Calculated properties

Ti2VCN2(110) (I4/mmm, #139) (d_slab = 8.3 Å) was studied in TM, where its mean density of states in a window of roughly ±0.2 eV centred on EF equals 0.490 states/eV per atom.

Within HSE06, stannite Cu2MnGeTe4 is found to have a calculated band gap of 0.80 eV.

Sr2Bi2O5 (P21/m) (at 600 K) was studied in r²SCAN, where its phonon frequency at which cumulative κ_lat reaches 50% of the total equals 34 cm⁻¹ and its phonon frequency at which cumulative κ_lat reaches 90% of the total equals 130 cm⁻¹.

BaLa(BO3)2 (R-3) was studied in r²SCAN, where its rigidity modulus equals 20.8 GPa, its E-modulus equals 57.1 GPa, its negative ratio of transverse to axial strain equals 0.37, its mass per unit volume equals 4.18 g/cm^3, its bulk modulus (K) equals 71.6 GPa and its elastic anisotropy index Aᵁ equals 2.3.